DFT results

LiY2TlO [P4/mmm] / r²SCAN / conventional cell volume (Z = 1) 97.10 Å³
B2 MgAu / r²SCAN / conventional cell volume 35.01 Å³ / number of formula units Z 1